DFT results

Crystal & Symmetry & Theory & Result \\
\hline
Ba$_{4}$SbTe$_{2}$Br & I4/mmm & MACE-MPA-0 (machine-learned potential) & cell volume per atom 43.8 Å³/atom \\
SrVHTeO$_{6}$ & P2$_{1}$/c & r²SCAN & second-order elastic constant C$_{46}$ -2.4 GPa \\